Formula, Space group, System, Theory, Remark, Result
c-silicon, -, interstitial chlorine atom, HSE06, -, (1+/0) CTL above the VBM 1.12 eV; (1+/0) CTL below the CBM 0.03 eV
V₂CSn MAX phase, -, -, PET-MAD-S 1.6 (machine-learned potential), -, elastic stiffness constant C44 89.91 GPa; ν_H 0.269; longitudinal sound velocity v_l (polycrystalline) 5.973 km/s; polycrystalline transverse sound velocity 3.360 km/s; elastic Debye temperature θ_D 468.3 K
ordered Cd₀.₆Zn₀.₄Se₀.₈Te₀.₂, No. 8, under 4 GPa pressure, Stillinger-Weber (force field), -, mean atomic volume 25.1 Å^3/atom
indium gallium zinc oxide (ZnInGaO₄), No. 160, barium at the indium position, HSE06, further charges may be stable, "ZPL position for electron capture by a center of charge 0 2.50 eV; relaxation energy for electron capture in charge state 0 0.84 eV; average phonon energy ⟨ħω⟩ for electron trapping at a defect of charge 0 45 meV; Huang–Rhys factor S (lower bound, electron capture, q = 0) 18.9; classical electron capture barrier for charge state 0 0.81 eV; PL peak position for radiative electron capture by the 0 charge state 1.65 eV"
InGe₁₄As, No. 216, -, r2SCAN, -, net magnetization 0.00 μ_B/atom
CaAg₂SiSe₂S₂, No. 5, -, MACE-MPA-0 (machine-learned potential), -, G_Hill 9.00 GPa; Young's modulus (Voigt–Reuss–Hill average) 24.77 GPa; largest normal-mode wavenumber at the simulation cell's Brillouin-zone center 471.1 1/cm; enthalpy of mixing ΔH_mix from the I222 end members CaAg₂SiSe₄ and CaAg₂SiS₄ 8.043 meV atom⁻¹; ν_H 0.376; longitudinal sound velocity v_l (polycrystalline) 3.143 km/s
Bi₂TeO₆, No. 64, -, HSE06+D3, -, net magnetization 0.00 μ_B/atom
MgZn₂O₃, No. 156, under 20 GPa pressure, r2SCAN, -, mean atomic volume 10.6 Å^3/atom
Sr2H3Br, P-3m1, -, PET-OMat-S (machine-learned potential), without LO-TO splitting, maximum zone-center phonon frequency (no LO-TO splitting) 970 1/cm
CN₆O, No. 62, under 4 GPa pressure, r²SCAN+D3(BJ), -, "theoretical direct gap E_g,dir 3.757 eV"
CaMn₆Ge₆, No. 191, -, r2SCAN, -, Im ε_inter at ħω = 3 eV 14; Im ε_inter at ħω = 5 eV 13
YPd₅Ag₂, No. 139, -, r2SCAN, -, interband ε_2 averaged over 800–2500 nm 35
BaAg₂SnF₈, No. 10, -, r2SCAN, -, energy above the convex hull 73 meV atom⁻¹; cohesive energy (E_coh) 4.07 eV/atom; theoretical density 5.38 g cm⁻³; heat of formation with spin-orbit effects included -2.556 eV/atom
brownmillerite Sr₂In₂O₅, No. 46, -, HSE06, -, distance from In to its farthest first-shell neighbor 2.265 Å
Na₃Ce₂MnSe₆, No. 12, -, r²SCAN+rVV10, -, mean atomic volume 25.2 Å^3/atom
ordered CuSe₀.₅S₀.₅, No. 122, -, r2SCAN, -, ρλ along the worst axis 10.6 ×10⁻¹⁶ Ω m²
cubic cesium lead chloride, No. 221, free carriers (electrons), HSE06 with spin–orbit coupling, -, (PF/τ)_max (300 K) 1.7 ×10¹⁰ W/(m K² s); (PF/τ)_max (600 K) 4.8 ×10¹⁰ W/(m K² s); (PF/τ)_max (900 K) 9.8 ×10¹⁰ W/(m K² s)
AgH₂OCl, No. 51, -, MACE-MPA-0+D3(BJ) (machine-learned potential), -, compression modulus 35 GPa
LaBN₂, No. 167, -, r2SCAN, -, energy above the convex hull 16 meV atom⁻¹; cohesive energy (E_coh) 6.47 eV/atom; theoretical density 5.66 g cm⁻³
HfSiO4, I41/amd, Al on Si's site next to P on Si's site, HSE06, -, "pairing energy (Al_Si (q = 0) + P_Si (q = +1) → (Al_Si–P_Si) (q = +1), > 0 is attractive) 0.06 eV; pairing energy (Al_Si (q = -1) + P_Si (q = +1) → (Al_Si–P_Si) (q = 0), > 0 is attractive) 0.29 eV"
U2W, I4/mmm, "(100) surface, 6.8 Å film", r2SCAN, -, γ_surf 2.20 J/m²
CdZn2Se3, Cc, -, r²SCAN+rVV10, -, dν/dP of the highest-wavenumber mode 6.8 cm-1/GPa; Grüneisen parameter of the highest-frequency mode 1.90; lowest Grüneisen parameter among modes from 50 cm-1 upward -1.7; volumetric elastic modulus 63 GPa
NbGe₂ (101̄0) [P6₂22] on top of MgF₂ (110) [P4₂/mnm], -, -, r²SCAN+rVV10, -, minimum atom–atom distance between film and substrate 2.11 Å; interface dipole (ID) -0.0148 eV
CeRhGe, No. 62, -, r2SCAN, -, "plasma energy 2.34 eV; root mean square (RMS) electron velocity on the Fermi surface 1.81 ×10⁵ m/s; figure of merit ρ_0λ 22.5 ×10⁻¹⁶ Ω m²; minimum plasma energy ħω_p 2.19 eV; ω_p,max 2.52 eV; ρλ product along the best axis 21.3 ×10⁻¹⁶ Ω m²"